DFT results

HSE06+SOC run on Ba2SrHf2O7 [No. 139], electrons finished: thermoelectric power (TEP) at 300 K with doping of 1e+18 per cubic centimetre = -566 μV K⁻¹, thermoelectric power (TEP) at 300 K with doping of 1e+19 per cubic centimetre = -372 μV K⁻¹, thermoelectric power (TEP) at 300 K with doping of 1e+20 per cubic centimetre = -201 μV K⁻¹, thermoelectric power (TEP) at 300 K with doping of 1e+21 per cubic centimetre = -47 μV K⁻¹
r2SCAN+U run on MnAl2O4 spinel [No. 227], at 600 K finished: upper cut-off frequency enclosing 50% of the integrated spectral thermal conductivity κ(ω) for 100 nm grains = 123 cm^-1, upper cut-off frequency enclosing 90% of the integrated spectral thermal conductivity κ(ω) for 100 nm grains = 417 cm^-1
PBEsol run on LaLuAl2O6 [P4/mmm] finished: atomic volume = 10.3 Å³ per atom
r2SCAN run on Nb5Te4 [I4/m] finished: unscreened free-carrier plasma energy ħω_p = 2.79 eV, minimum unscreened plasma energy over polarizations = 2.55 eV, lowest plasmon frequency = 19.86 eV, solar-weighted absorptance of an optically thick sample = 47 %, visible light transmittance of a 10 nm film = 27 %, spectral extent of optical hyperbolicity = 0.00 eV
r2SCAN run on MoO3 (10-1) surface [No. 7], half a plane of O termination above 2 O and Mo2O, from the bulk band edges finished: VBM depth below vacuum = 9.14 eV; vs experiment: MoO3 (Pnma): surface ionisation energy = 9.5 eV
r2SCAN run on Ru2HfAl [No. 123] finished: ⟨V_Bader⟩(Ru) = 21.0 Å³, ⟨V_Bader⟩(Hf) = 12.2 Å³, ⟨V_Bader⟩(Al) = 6.3 Å³
r2SCAN+U run on Sr6ScCr(BO3)6 [R-3], at 300 K finished: phonon thermal conductivity = 2.7 W/mK, phonon thermal conductivity of the isotopically pure crystal = 2.7 W/mK, lattice contribution to the thermal conductivity with 100 nm grains = 2.1 W/mK, lattice thermal diffusivity (D_lat) = 1.2 mm²/s, volumetric specific heat at constant volume = 2.34 MJ/(m³ K), heat-capacity-weighted anharmonic linewidth (% of frequency) = 2.0
r2SCAN run on Sc4O4S3 [No. 38] finished: elastic modulus c11 = 242 GPa, elastic modulus c12 = 73.7 GPa, elastic modulus c13 = 52.4 GPa, elastic modulus c22 = 251 GPa, elastic modulus c23 = 63.6 GPa, elastic modulus c33 = 197 GPa
r2SCAN run on half-Heusler VCoSn (remark: without LO-TO splitting) finished: ω_max(Γ) = 266 cm^-1
r2SCAN+rVV10 run on CsLiCrTe3 [No. 11] finished: atomic volume = 31.1 Å³ per atom
HSE06 run on SrInSnH [No. 156] finished: lattice parameter a = 4.669 Å, lattice parameter c = 5.256 Å, calculated density = 5.391 g/cm³, mean nearest-neighbour distance = 2.342 Å, Sr–neighbour distance averaged over the 3 closest atoms = 2.716 Å
r2SCAN run on Y3IrCu2Al3 [No. 189] finished: bulk modulus K = 94 GPa
r2SCAN run on Mo4Rh2Ir3 [No. 12] finished: ε2^inter(0.5 eV) = 142, ε2^inter(0.75 eV) = 91, ε2^inter(1 eV) = 66, ε2^inter(1.25 eV) = 52, ε2^inter(1.5 eV) = 46, ε2^inter(2 eV) = 41
r2SCAN+rVV10 run on LiNpICl4 [No. 12] finished: total magnetic moment per atom = 0.00 Bohr magnetons per atom
r2SCAN run on Sc3GaAl2N6 [No. 156] finished: wavenumber of the lowest-lying optical phonon at the Brillouin zone centre (negative if imaginary) = 76.20 cm^-1
r2SCAN with HSE06 band edges run on W2O3(PO4)2 [No. 62], native O interstitial, in the growth that favours it most finished: formation energy at the VBM for charge state +2 = -1.02 eV, formation energy at the VBM for charge state +1 = 0.04 eV, formation energy at the VBM for charge state 0 = 2.16 eV, formation energy at the VBM for charge state -1 = 6.41 eV, formation energy at the VBM for charge state -2 = 8.87 eV
HSE06 run on AmIrH6 [No. 166] finished: calculated bandgap energy = 0.77 eV
r2SCAN+rVV10 run on BaPd2Sb2 (101) surface [No. 139], half a plane of Ba termination above Pd finished: out-of-plane displacement of outer barium atoms (positive away from the slab centre) = -0.21 Å
WC run on TlGeP [No. 156] finished: density of states within about 0.2 eV of the Fermi energy = 0.047 states/eV per atom
r2SCAN shifted to the HSE06 gap run on Sr(N3)Br [P21/m] finished: b-axis refractive index at 589 nm = 1.71, refractive index approximately perpendicular to (001) at a wavelength of 589 nm = 1.74, RI at 589 nm (vibration direction 6° from a) = 2.32
r2SCAN run on YThCo10 [No. 65] finished: modulus of rigidity (G) = 48 GPa, Young's modulus E = 130 GPa
r2SCAN run on CoSn2 [No. 140], +1.5% uniaxial strain along [110] finished: wavenumber of the lowest-lying optical phonon at the Brillouin zone centre (negative if imaginary) = 97.74 cm^-1
r2SCAN run on BaLa3Ru [C2/m] finished: ρλ along the worst axis = 36.4 ×10⁻¹⁶ Ω m²
r2SCAN run on CaMg2In9 [No. 123] finished: zz component of the Ca electric-field-gradient tensor in its principal axis system = 0.26 ×10²¹ V/m², EFG asymmetry parameter η at the Ca site = 0.00, Ca quadrupolar coupling constant CQ (absolute value) = 0.259 MHz, highest pure quadrupole resonance frequency of calcium = 0.055 MHz, zz component of the Mg electric-field-gradient tensor in its principal axis system = -0.03 ×10²¹ V/m²